Computed values

B1 TaC (-1.6% biaxial strain in the (001) plane) was studied in DFT-PBEsol (remark: without LO-TO splitting), where its ω_max(Γ) equals 619 cm-1.